1. BaPuCl₅ (C2/c): r²SCAN+U magnetic moment at the Pu site 4.69 μ_B
2. Be₂PN₃ (Cmc2₁), Mn substituting for Be, Δμ at the growth limit of lowest defect ΔHf: r²SCAN with HSE06 band edges energy of formation for net charge 0 with the electron chemical potential at the VBM 2.01 eV, energy of formation for net charge -1 with the electron chemical potential at the VBM 7.32 eV, energy of formation for net charge -2 with the electron chemical potential at the VBM 13.08 eV, energy of formation for net charge -3 with the electron chemical potential at the VBM 19.23 eV
3. PuZrF₇ (P2₁): r²SCAN shifted to the HSE06 gap E_onset (direct absorption, α = 1/μm) 3.79 eV, calculated absorption onset relative to the band gap 0.18 eV, E_onset (direct absorption, α = 10/μm) 7.18 eV, linear absorption coefficient (direct transitions, 589 nm) 0.00 per μm, ideal solar cell efficiency η (thickness L = 0.5 μm, direct absorption) 0.4 %
4. Ni2FeSb (P4/nmm): r2SCAN meta-GGA D_calc 7.86 g/cc, energy relative to competing phases 148 meV atom⁻¹, cohesive energy (E_coh) 4.16 eV/atom, DOS at the Fermi level 0.61 per eV per atom
5. V₁₂O₂₉ (C2/m): r2SCAN meta-GGA enthalpy of formation -2.48 eV/atom
6. marcasite-type NiSe₂, at a temperature of 300 K: r2SCAN meta-GGA median mean free path of heat-carrying phonons 26 nm, median vg of heat-carrying phonons 2.3 km/s, τ_median of heat-conducting phonons 12 ps
7. TaNbPt₂Se₆Te₂ (P3m1), superlattice with a 1 + 1 repeat: LAK density of states within about 0.4 eV of the Fermi energy 0.326 states/eV per atom
8. ZrNbGa (I4/mmm): PBEsol+DMFT at 600 K with a fixed double counting, paramagnetic DMFT bandgap Eg in the PM phase 0.0 eV, correlation-induced mass enhancement calculated with DMFT 1.05, electronic specific heat coefficient γ per formula unit from dynamical mean-field theory 7.0 mJ/(mol K²), maximum root-mean-square z component of the instantaneous local moment in DMFT 1.73 μ_B, largest persistent on-site moment along one axis in the paramagnetic DMFT solution 0.12 μ_B
9. SrMgIn (Pnma): r2SCAN meta-GGA density of states at the Fermi level 0.70 per eV per atom
10. Na₂BeB₂O₅ (C2/c): HSE06 hybrid DFT calculated E_gap 6.76 eV
11. Mn₃Ga₂O₈ (C2/m): r²SCAN+U isochoric specific heat capacity (298 K) 0.544 J/(g K)
12. P42/mnm RuO2(101) on P63/mmc Be(10-10): r²SCAN+rVV10 work of separation (WoS) 3.65 J m⁻², minimum atom–atom distance between film and substrate 1.54 Å, ΔΦ (RuO₂ relative to Be) 0.796 eV